First-principles data

Compound & System & Functional & Result \\
\hline
WC-type zirconium monosulfide (11$\bar{2}$0) & - & r²SCAN & surface energy σ 1.84 J m-2 \\
diamond cubic silicon & gallium–carbon complex (Ga$_{Si}$–C$_{i}$) & r²SCAN & pair binding energy (positive means attraction) for (Ga$_{Si}$–C$_{i}$)$^{0}$ formed from Ga$_{Si}^{-}$ + C$_{i}^{+}$ 0.79 eV; pair binding energy (positive means attraction) for (Ga$_{Si}$–C$_{i}$)$^{-}$ formed from Ga$_{Si}^{-}$ + C$_{i}^{0}$ 0.36 eV \\